DFT results

GeSn3TeSe3 (space group Imma), Imma order with 42% unlike pairs; DFT-PBEsol; formation energy per atom: -0.33 eV atom⁻¹
ordered In0.5Ga0.5As (space group Pmc2_1); DFT (r2SCAN); formation energy per atom: -0.40 eV atom⁻¹
RhGa7ZnAg7Te4S12 (space group P1); DFT (r2SCAN); formation energy per atom: -0.50 eV atom⁻¹
MnYbSiO5 (space group P-1); DFT (r2SCAN); formation energy per atom: -2.91 eV atom⁻¹